Computed values

Task: estimate the optB88-vdW result for Na2O (space group Fm-3m) (-3% uniaxial strain along [001]) (remark: doubtful).
Answer: hole effective mass (harmonic mean over directions) 1.391 m₀

Q: What does r²SCAN+rVV10 give for InKH4 (space group No. 88)?
A: The D_calc is 2.69 g/cm^3, the ΔE vs. competing phases is 33 meV/atom and the cohesive energy per atom is 2.27 eV/atom.

Task: estimate the r²SCAN+U result for CoNaF6 (space group No. 166).
Answer: magnetic moment 0.0 μB per atom

Q: What does r²SCAN+D4 give for ScSiTe3 (space group R-3)?
A: The magnetic moment is 0.0 μB per atom.

Task: estimate the HSE06 hybrid DFT result for WZnPb2O6 (space group No. 8).
Answer: calculated Eg (direct) 4.02 eV

Task: estimate the DD-r²SCANH with spin-orbit coupling result for Cs2BeGeO4 (space group F-43m).
Answer: calculated energy gap 7.9 eV

Task: estimate the r2SCAN meta-GGA result for ScMgGe (space group P63/mmc).
Answer: volume 19 Å3/atom

Task: estimate the HSE06 hybrid DFT result for NbCaSr2N3 (space group No. 63).
Answer: calculated Eg (direct) 1.59 eV

Task: estimate the r2SCAN meta-GGA result for CaTlLiO3 (space group No. 12).
Answer: ε∞ 4.49, minimum optical vibrational frequency 35 cm-1, top of the phonon spectrum at Γ with the LO–TO correction applied 546 cm-1 and ν(Li) for oscillation in unison with its own images 256 cm-1

Task: estimate the HSE06 hybrid DFT result for an ultrathin sheet of NbBiSn2O6 (+0.8% biaxial strain in its plane).
Answer: calculated energy gap 3.7 eV

Task: estimate the r²SCAN+D4 result for BiAgS2 (space group No. 58).
Answer: magnetic moment 0.0 μB per atom

Q: What does HSE06 hybrid DFT give for MnCa2O3 (space group No. 70)?
A: The magnetic moment is 0.0 μB per atom.

Q: What does r2SCAN meta-GGA give for Nb2TiON4 (space group No. 63)?
A: The heat of formation is -1.6 eV/atom.

Task: estimate the the free ion's multiplets result for Fe2USiC (space group No. 63).
Answer: free-ion μ_eff of the f ion at 300 K 3.7 μ_B

Task: estimate the r2SCAN meta-GGA result for LaMgSb (space group P4/nmm).
Answer: D_calc 5.56 g/cm^3, ΔE vs. competing phases 213 meV/atom and N(EF) 0.30 per eV per atom

Q: What does r2SCAN meta-GGA give for Au4Pd (space group No. 87)?
A: The heat of formation is -0.1 eV/atom.

Task: estimate the GGA-PBEsol result for Ga2CoRu (space group No. 123).
Answer: B0 213 GPa

Q: What does r2SCAN meta-GGA give for Y3S2 (space group P-3m1)?
A: The heat of formation is -1.8 eV/atom.

Task: estimate the r²SCAN+rVV10 result for AuMn2RbAs2 (space group No. 139).
Answer: magnetic moment 0.0 μB per atom

Q: What does HSE06 hybrid DFT give for Sb2SiS3F4 (space group C2)?
A: The calculated energy gap is 2.9 eV.

Task: estimate the r²SCAN+rVV10 result for ZnLiCl3 (space group No. 36).
Answer: heat of formation -1.7 eV/atom

Q: What does Boltzmann equation in PET-MAD, on a structure that the potential relaxed and DFT didn't give for orthorhombic ScLaO3 (space group No. 62) (temperature: 300)?
A: The average κL at 300 K (MLIP, BTE) is 4.26 W/(m·K), the average isotopically pure lattice thermal conductivity at 300 K (BTE, machine-learning potential) is 4.26 W/(m·K), the average phonon linewidth as a percentage of frequency at 300 K from a BTE calculation with a machine learning potential (MLP) is 2.7 %, the ratio of coherences' conductivity κC to total lattice thermal conductivity at 300 K (Boltzmann equation, machine-learned force field) is 11 %, the 4-phonon scattering normalised by total scattering for heat-transporting modes at 300 K (phonon Boltzmann equation, MLFF) is 6 % and the MLIP-BTE mean free path Λ50 at 50% thermal conductivity accumulation at 300 K is 36.3 nm.

Q: What does r²SCAN+rVV10 give for ZrSe3 (space group No. 11)?
A: The calculated energy gap is 0.6 eV.
Experimentally, it has an optical gap of 1.2 eV (ZrSe3 type, optical absorption).

Q: What does GGA-PBEsol give for a (010) slab of SnAl2CdSb4 (space group No. 8) (6.7 Å film)?
A: The workfunction is 4.9 eV.